| Compound | Symmetry | Theory | Result |
|---|---|---|---|
| BaSb2N4 | P21 | r2SCAN+rVV10 | cell volume V (28 atoms) 514.4 Å³ |
| Ba2PbO3 | Immm | r2SCAN+rVV10 | volume of the unit cell 236.9 Å³; number of formula units Z 2 |
| W7Ag | C2/m | HSE06 | unit cell volume 255.2 Å³; number of formula units Z 2 |
| InPd6Te | P4/mmm | r2SCAN+SOC | cell volume V (Z = 1) 130.4 Å³ |
| CuAg2Zn5 | I4/mmm | r2SCAN | cell volume (16 atoms) 229.6 Å³; volume per atom 14.35 Å³ |
| TlMnF4 | C2/c | r2SCAN+U+rVV10 | conventional cell volume (24 atoms) 351.4 Å³ |
| α-PtO2 | P-3m1 | rev-vdW-DF2 | unit-cell volume 35.09 Å³; number of formula units Z 1; volume per atom 11.70 Å³ |
| ordered In0.5Ga0.5Sb0.5As0.5 | Pm | PBE | unit cell volume 478.7 Å³; number of atoms in the cell 16 |
| BiGaS3 | Ama2 | optB86b-vdW | unit cell volume 513.4 Å³; number of formula units Z 4 |
| FePCl | Pmn21 | PBEsol | volume of the unit cell (6 atoms) 86.20 Å³ |
| K6MnTe4 | P63mc | r2SCAN | unit cell volume (Z = 2) 876.9 Å³ |
| SnPbSi3Ge5 | P1 | GFN1-xTB (tight binding) | unit cell volume 254.2 Å³; number of atoms in the cell 10 |
| Cu3P | P63/mmc | PBEsol | volume of the conventional unit cell 98.10 Å³; number of atoms in the cell 8 |
| Tl4BaSe7 | Pmn21 | r2SCAN+rVV10 | unit-cell volume (24 atoms) 729.4 Å³; volume per atom 30.39 Å³ |
| TiWMn4 | F-43m | PBEsol | unit-cell volume 291.4 Å³; number of atoms in the cell 24 |
| CaNi4B | P6/mmm | PBE | conventional cell volume (12 atoms) 151.1 Å³ |
| W(PO4)N | Cc | r2SCAN | volume of the unit cell 356.4 Å³; number of atoms in the cell 28 |
| Sc2Ag2AlGa | Amm2 | optPBE-vdW | volume of the unit cell 227.7 Å³; number of formula units Z 2 |
| CuZrNS | R-3m | r2SCAN | unit cell volume (hexagonal axes) 341.8 Å³; number of atoms in the cell 24 |
| Hf2TiSe4S2 | C2/m | r2SCAN+D3(BJ) | cell volume 419.1 Å³; number of atoms in the cell 18; volume per atom 23.28 Å³ |
| Li2SrHfCl8 | P-1 | r2SCAN+rVV10 | volume of the conventional unit cell (12 atoms) 309.0 Å³ |
| LaMo2Si2C | P4/mmm | PBEsol | unit cell volume (6 atoms) 96.05 Å³; volume per atom 16.01 Å³ |
| ScTiN2 | P4/mmm | LDA | unit-cell volume 39.47 Å³; number of atoms in the cell 4; volume per atom 9.866 Å³ |
| Hf3Co2Pt2Si5 | Pmm2 | r2SCAN | unit cell volume 197.5 Å³; number of formula units Z 1; volume per atom 16.45 Å³ |